Simulation summary

r²SCAN gives La2AgAuCd (Cmmm, orthorhombic) a unit cell volume (20 atoms) of 539.8 Å³ and a volume per atom of 26.99 Å³. HSE06 predicts that Ba2Pt2Pd2Sb3 (I-4m2, tetragonal) has a unit-cell volume (18 atoms) of 458.7 Å³. GFN1-xTB (tight binding) predicts that NbTi3C4 (Pmmm, orthorhombic) has a volume of the conventional unit cell (8 atoms) of 74.76 Å³. r²SCAN gives Ca2Ag4In5 (Immm, orthorhombic) a volume of the unit cell of 507.8 Å³, a number of atoms in the cell of 22 and a volume per atom of 23.08 Å³. GGA-PBEsol predicts that Al3AsSb2 (I-4m2, tetragonal) has a cell volume (Z = 2) of 323.4 Å³. r²SCAN predicts that Ni5Ir2Zn (P4/mmm, tetragonal) has a cell volume of 95.44 Å³, a number of atoms in the cell of 8 and a volume per atom of 11.93 Å³. GGA-PBE predicts that lanthanum aluminum germanide (LaAlGe) (I41md, tetragonal) has a volume of the conventional unit cell of 283.7 Å³ and a number of formula units Z of 4. PET-OMAD-S (machine-learned potential) gives InBP2 (P-4m2, tetragonal) a unit cell volume of 70.15 Å³, a number of atoms in the cell of 4 and a volume per atom of 17.54 Å³. PET-OMat-S (machine-learned potential) predicts that TiNb2Mo3 (P4/mmm, tetragonal) has a unit cell volume of 99.47 Å³ and a number of formula units Z of 1. r²SCAN gives BaSrTe2S6 (R3, rhombohedral) a cell volume V (hexagonal axes) of 912.9 Å³ and a number of atoms in the cell of 30. GGA-PBEsol gives PbSb2O6-type strontium metaantimonate a volume of the conventional unit cell of 131.1 Å³, a number of formula units Z of 1 and a volume per atom of 14.56 Å³. r2SCAN+rVV10 gives stibnite antimony trisulfide a cell volume of 494.2 Å³, a number of atoms in the cell of 20 and a volume per atom of 24.71 Å³. r²SCAN gives Mg3Ru2In5 (I4132, cubic) a unit-cell volume (Z = 8) of 1888 Å³. LDA gives Rb2AuCuSe2 (C2/m, monoclinic) a unit-cell volume of 373.6 Å³ and a number of atoms in the cell of 12. MACE-MPA-0 (machine-learned potential) gives BeCdZnS3 (P3m1, trigonal) a cell volume V (6 atoms) of 120.5 Å³. optPBE-vdW predicts that NaLaTl2I6 (R3, rhombohedral) has a unit cell volume (hexagonal axes, 30 atoms) of 1382 Å³. AM05 gives CuInBr4 (I-4, tetragonal) a unit-cell volume (Z = 2) of 401.1 Å³. PET-OMAD-S (machine-learned potential) predicts that ZrCo6Ge6 (P6/mmm, hexagonal) has a unit cell volume (13 atoms) of 165.6 Å³. GGA-PBE predicts that Y2In3BN6 (Cm, monoclinic) has a unit-cell volume (Z = 2) of 358.7 Å³ and a volume per atom of 14.95 Å³. GGA-PBEsol gives NaY2Hf4C2N5 (R-3m, rhombohedral) a volume of the conventional unit cell (hexagonal axes) of 542.6 Å³, a number of atoms in the cell of 42 and a volume per atom of 12.92 Å³. GGA-PBEsol predicts that Ba3SiO (Pm-3m, cubic) has a unit cell volume of 149.6 Å³ and a number of formula units Z of 1. r²SCAN predicts that MnCo2In (Fm-3m) (remark: doubtful: the cells may be in different spin or electronic states, so their differences needn't come from the stated change) has a unit cell volume (16 atoms) of 215.8 Å³. PET-OMAD-S (machine-learned potential) gives SrAgPd2Ga (I-4m2) a volume of the unit cell (10 atoms) of 203.4 Å³. r²SCAN predicts that CaAgP (P-62m) has a unit-cell volume (Z = 3) of 179.1 Å³.